Computed values

Task: estimate the HSE06 hybrid DFT result for CaPbAg4Ge2S8 (P222).
Answer: cell volume V (16 atoms) 359.7 Å³

Q: What does r2SCAN meta-GGA give for the Ta-W-Re compound Ta₂WRe (No. 65)?
A: The volume of the unit cell (8 atoms) is 131.4 Å³ and the volume per atom is 16.43 Å³.

Q: What does SevenNet-0 (machine-learned potential) give for Ti2MnB2 (Cmmm)?
A: The unit cell volume (10 atoms) is 103.1 Å³ and the volume per atom is 10.31 Å³.

Q: What does HISS give for HgBe₂ZnS₂Se₂ (No. 35)?
A: The cell volume V is 311.6 Å³ and the number of formula units Z is 2.